Computed values

Within r²SCAN+rVV10, Ba2ZnSnN in P21/m is found to have a bulk resistivity times mean free path along the axis where the product is largest of 442 ×10⁻¹⁶ Ω m² and a degree of spin polarization of the current of 4 %.
Within r²SCAN, ordered MnNi2Ga0.5Al0.5 in P4/mmm, tetragonal is found to have a bulk resistivity times mean free path along the axis where the product is largest of 12.9 ×10⁻¹⁶ Ω m² and a degree of spin polarization of the current of 58 %.
Within r²SCAN, SrCaGe3 in Cmcm, orthorhombic is found to have a bulk resistivity times mean free path along the axis where the product is largest of 46.8 ×10⁻¹⁶ Ω m².
Within r²SCAN, Ca2Rh5InAs2 in P4/mbm is found to have a bulk resistivity times mean free path along the axis where the product is largest of 63.3 ×10⁻¹⁶ Ω m².
Within r²SCAN, Cu6SnGe in Pmm2 is found to have a bulk resistivity times mean free path along the axis where the product is largest of 11.4 ×10⁻¹⁶ Ω m².
Within r²SCAN, EuPt2Si2 in P4/nmm, tetragonal is found to have a bulk resistivity times mean free path along the axis where the product is largest of 32.4 ×10⁻¹⁶ Ω m².
Sc5ZrP6 in C2/m, monoclinic was studied in r²SCAN, where its bulk resistivity times mean free path along the axis where the product is largest equals 29.5 ×10⁻¹⁶ Ω m².
Within r²SCAN+rVV10, Sn4AsTe2Se in P2/m, monoclinic is found to have a bulk resistivity times mean free path along the axis where the product is largest of 26.0 ×10⁻¹⁶ Ω m².
Y3Pt9GaB2 in P-3m1, trigonal was studied in r²SCAN, where its bulk resistivity times mean free path along the axis where the product is largest equals 61.3 ×10⁻¹⁶ Ω m².
CrCo14Ni in P4/mmm was studied in r²SCAN, where its bulk resistivity times mean free path along the axis where the product is largest equals 10.3 ×10⁻¹⁶ Ω m² and its degree of spin polarization of the current equals 0.0 %.
Within r²SCAN, BaAg5Ga2 in Immm is found to have a bulk resistivity times mean free path along the axis where the product is largest of 23.3 ×10⁻¹⁶ Ω m².
Within r²SCAN, CaPt2Ga2 in P4/nmm, tetragonal is found to have a bulk resistivity times mean free path along the axis where the product is largest of 26.4 ×10⁻¹⁶ Ω m².
ScMgHfAg in P4mm, tetragonal was studied in r²SCAN, where its bulk resistivity times mean free path along the axis where the product is largest equals 26.3 ×10⁻¹⁶ Ω m².
Within r²SCAN, YIn2Ga in P4/mmm, tetragonal is found to have a bulk resistivity times mean free path along the axis where the product is largest of 14.3 ×10⁻¹⁶ Ω m².
Within r²SCAN, TiCoAl2 in Cmcm, orthorhombic is found to have a bulk resistivity times mean free path along the axis where the product is largest of 20.8 ×10⁻¹⁶ Ω m².
Within r²SCAN, LaRhAg in Cmcm is found to have a bulk resistivity times mean free path along the axis where the product is largest of 28.8 ×10⁻¹⁶ Ω m².
Within r²SCAN, Zr6ZnAl in P4/mmm, tetragonal is found to have a bulk resistivity times mean free path along the axis where the product is largest of 14.8 ×10⁻¹⁶ Ω m².
Within r²SCAN, Cu4CrSe4 in I-42m, tetragonal is found to have a bulk resistivity times mean free path along the axis where the product is largest of 56.6 ×10⁻¹⁶ Ω m² and a degree of spin polarization of the current of 100 %.
Within r²SCAN, AgZn3Al4 in C2/m, monoclinic is found to have a bulk resistivity times mean free path along the axis where the product is largest of 9.60 ×10⁻¹⁶ Ω m².
Within r²SCAN, Sr2Ni2Cu15 in R-3m, rhombohedral is found to have a bulk resistivity times mean free path along the axis where the product is largest of 15.7 ×10⁻¹⁶ Ω m².
Within r²SCAN, ScNiPdAu in I-4m2, tetragonal is found to have a bulk resistivity times mean free path along the axis where the product is largest of 21.9 ×10⁻¹⁶ Ω m².
Within r²SCAN, Zr5AgIn4 in P4/mmm, tetragonal is found to have a bulk resistivity times mean free path along the axis where the product is largest of 41.3 ×10⁻¹⁶ Ω m².
YNi2Si3 in I4/mmm, tetragonal was studied in r²SCAN, where its bulk resistivity times mean free path along the axis where the product is largest equals 22.5 ×10⁻¹⁶ Ω m².
Within r²SCAN, Cu3Al2Se6 in I-42d is found to have a bulk resistivity times mean free path along the axis where the product is largest of 40.7 ×10⁻¹⁶ Ω m².